CsMnI2Br (I4cm, No. 108) was studied in HSE06, where its calculated minimum direct band gap equals 3.58 eV and its calculated band gap with SOC equals 3.29 eV.

Within r2SCAN+U, CuCoMnO4 (P4_122, No. 91) is found to have a calculated minimum direct band gap of 0.61 eV.